Simulation summary

Zn4SeS3 (P-43m) | r2SCAN | heat capacity at 50 K and constant volume 51.2 J/(mol K) | heat capacity at 100 K and constant volume 109.6 J/(mol K) | heat capacity at 200 K and constant volume 164.8 J/(mol K) | heat capacity at 298 K and constant volume 182.4 J/(mol K) | heat capacity at 600 K and constant volume 195.2 J/(mol K) | heat capacity at 1000 K and constant volume 197.6 J/(mol K)
Ti2TaZn (P4/mmm) | PBEsol+DMFT | Sommerfeld coefficient γ 14.316 mJ/(mol K²)
MnPu2H6 (Fm-3m) | r2SCAN | energy above the convex hull 69 meV/atom | cohesive energy 3.09 eV/atom | electronic density of states at the Fermi level N(EF) 0.64 per eV per atom | unenhanced Sommerfeld coefficient γ 13.59 mJ/(mol K²) | mass density 10.13 g/cm3 | formation energy per atom including spin-orbit coupling -0.435 eV/atom
CuTi2B2 (Cmmm) | PBEsol+DMFT | Sommerfeld coefficient γ 5.010 mJ/(mol K²)